Simulation summary

Y3Ag2 [I4/mmm] was studied in r2SCAN, where its largest on-site spin moment (sphere-integrated) equals 0.25 μB. Experimentally, Zn2SiO4 (R-3) has a band gap of 5.4 eV (willemite). Within HSE06, Zn2SiO4 (zinc silicate) [No. 148] is found to have a calculated minimum direct band gap of 4.83 eV.